{"formula": "Rb2CoI5", "sg": "I4mm", "xc": "r2SCAN+U+rVV10", "size of the spin moment per cobalt atom with spin-orbit interaction included [μ_B]": 2.42, "total spin magnetic moment with spin-orbit coupling [μB per formula unit]": 2.07}
{"formula": "Ba8Al10O5(BO3)12", "sg": "P-1", "case": "(001) surface, ending in 2 Ba over O6B, from the bulk band edges", "xc": "DFT-r2SCAN", "valence band maximum below the vacuum level [eV]": 4.73}
{"formula": "MoS2", "case": "Si migration by the interstitial mechanism, bulk 2H, charge +2", "xc": "DFT-HSE06", "remark": "this method missed its lab check", "energy barrier for diffusion within the (0 0 1) plane [eV]": 1.27}
{"formula": "PdPtTe3", "sg": "R-3m", "case": "(0001) surface", "xc": "DFT-r2SCAN", "adsorption energy of OH calculated with the r²SCAN functional [eV]": 1.23, "adsorption energy of OOH calculated with the r²SCAN functional [eV]": 4.63, "E_ads(OH) − E_ads(OOH) (r2SCAN) [eV]": -3.398}
{"formula": "Ni2ZrSnO6", "sg": "R3", "xc": "r2SCAN+U", "∂Eg/∂p [meV/GPa]": 16.9, "calculated band-gap deformation potential dE_g/d ln V [eV]": -3.20, "calculated change in the smallest direct energy gap per unit volumetric strain [eV]": -3.39, "relative change in magnetic moment per unit volumetric strain, (dM/M)/(dV/V)": 0.10, "K [GPa]": 190}
{"formula": "MgNb4O10", "sg": "P1", "xc": "HSE06 + spin-orbit coupling", "Seebeck coefficient along the most conductive principal axis at 600 K without doping [μV/K]": -308, "Seebeck coefficient along the most conductive principal axis at 900 K without doping [μV/K]": -681, "intrinsic Seebeck coefficient along the second most conductive axis at 600 K [μV/K]": -852, "intrinsic Seebeck coefficient along the second most conductive axis at 900 K [μV/K]": -180, "undoped Seebeck coefficient along the third-best conducting direction at 900 K [μV/K]": -116}
{"formula": "W2O2(PO4)(P2O7)", "sg": "P-1", "xc": "r2SCAN+U", "second-order elastic constant C45 [GPa]": 0.6, "second-order elastic constant C46 [GPa]": 2.9, "second-order elastic constant C56 [GPa]": 2.7}
{"formula": "amorphous Te-Sb (23 at.% Sb, balance Te)", "xc": "r2SCAN+rVV10", "remark": "a learned potential made the glass", "material density [g/cm^3]": 5.894, "Young's modulus E [GPa]": 21.786, "mean coordination": 2.569, "average bond length d_avg [Å]": 2.914, "ΔE_form [eV atom⁻¹]": 0.043}
{"formula": "YCuS2 (yttrium copper sulfide)", "sg": "P2/m", "case": "evaluated at temperature T = 300 K", "xc": "DFT-r2SCAN", "frequency at which the normalised accumulated lattice thermal conductivity reaches 50% [1/cm]": 42, "frequency at which the normalised accumulated lattice thermal conductivity reaches 90% [1/cm]": 127}
{"formula": "Zr2CuSb3 (zirconium copper antimonide)", "sg": "P-4m2", "xc": "DFT-r2SCAN", "D_calc [g/cm^3]": 7.62, "energy relative to the most stable decomposition products [meV per atom]": 64, "total DOS at the Fermi energy [per eV per atom]": 0.45}
{"formula": "LaUZn2Sb2O2", "sg": "P4mm", "xc": "DFT-r2SCAN", "E above hull [meV per atom]": 56, "atomization energy per atom [eV atom⁻¹]": 4.64, "D_calc [g/cm^3]": 7.80, "formation energy E_f calculated with spin–orbit coupling (SOC) [eV atom⁻¹]": -1.734}
{"formula": "Ta2Mo2CN3", "sg": "P3m1", "case": "uniaxial strain ∥ [0001]: +1%, transverse dimensions constant", "xc": "DFT-r2SCAN", "electronic density of states near the Fermi level (within about 0.2 eV) [states/eV per atom]": 0.315, "strain energy [meV per atom]": 2.466, "uniaxial normal stress (compression negative) [GPa]": 7.740}
{"formula": "Cs-Mg-Bi compound Cs4MgBi2", "sg": "P21/c", "case": "temperature: 300", "xc": "Boltzmann equation in r2SCAN", "κl,avg at T = 300 K (r²SCAN) [W m⁻¹ K⁻¹]": 0.26, "lowest directional κL at 300 K (r2SCAN, phonon BTE) [W m⁻¹ K⁻¹]": 0.23, "lattice thermal conductivity anisotropy ratio κ_max/κ_min at 300 K (BTE, r2SCAN)": 1.26, "mean ratio of phonon line width to phonon frequency at 300 K (DFT-BTE, r2SCAN) [%]": 6.96, "Wigner coherence term as a fraction of the total lattice thermal conductivity at 300 K (r2SCAN, Boltzmann transport) [%]": 33.56}
{"formula": "Sr3Pd4Sb4 (strontium palladium antimonide)", "sg": "Immm", "xc": "r2SCAN+rVV10", "interband part of Im ε(ω) at a photon energy of 0.5 eV": 48, "interband part of Im ε(ω) at a photon energy of 0.75 eV": 22, "interband part of Im ε(ω) at a photon energy of 1 eV": 19, "interband part of Im ε(ω) at a photon energy of 1.25 eV": 11, "interband part of Im ε(ω) at a photon energy of 1.5 eV": 11, "interband part of Im ε(ω) at a photon energy of 2 eV": 8.1}
{"formula": "Li3CuNi2O6 (lithium copper nickel oxide)", "sg": "C2/m", "xc": "r2SCAN+U", "formation enthalpy [eV atom⁻¹]": -1.43}
{"formula": "Mg3BN3", "sg": "P4/mmm", "case": "+1.5% isotropic strain within the (100) plane", "xc": "DFT-HSE06", "remark": "without LO-TO splitting", "top zone-centre optical mode [1/cm]": 1772}
{"formula": "LaYSb2O8", "sg": "I-4", "xc": "DFT-HSE06", "calculated band gap Eg [eV]": 4.46}
{"formula": "SrCuScS3 (strontium copper scandium sulfide)", "sg": "Cmcm", "case": "v_{Cu} center, under the most favorable growth conditions for the defect", "xc": "r2SCAN with HSE06 band edges", "defect formation energy at mid-gap [eV]": -0.09}
{"formula": "Y2Ge2O7", "sg": "C2/m", "xc": "DFT-HSE06", "formation enthalpy [eV atom⁻¹]": -2.72}
{"formula": "Li15Al2N2 (lithium aluminum nitride)", "sg": "P3m1", "xc": "DFT-r2SCAN", "width of the photon-energy range with indefinite permittivity [eV]": 0.00, "C*ab": 8, "CIE 1976 lightness (L*)": 98, "a*": -4, "CIELAB b*": 7, "smallest eigenvalue of the plasma frequency tensor [eV]": 0.15}
{"formula": "OsN3F2", "sg": "P-1", "case": "(001) surface", "xc": "r2SCAN+rVV10", "valence band maximum below the vacuum level [eV]": 6.08}
{"formula": "TiTa2AlC2 (titanium tantalum aluminum carbide)", "sg": "P63/mmc", "xc": "DFT-r2SCAN", "small-sphere absorption in water over the 400–700 nm range [μm²/μm³]": 11, "small-sphere absorption in water over the 700–1350 nm range [μm²/μm³]": 4.8}
{"formula": "NaGdMgWO6", "sg": "P21", "xc": "DFT-r2SCAN", "u_rms(O) along a at 298 K [Å]": 0.080, "root mean square displacement (RMSD) of O along the crystallographic b axis at 298 K [Å]": 0.081, "rms vibrational amplitude of oxygen in the c direction at 298 K [Å]": 0.080}
{"formula": "Y5Rh4Ge10 (yttrium rhodium germanide)", "sg": "P4/mbm", "xc": "DFT-r2SCAN", "shear modulus G [GPa]": 56, "elastic modulus [GPa]": 144}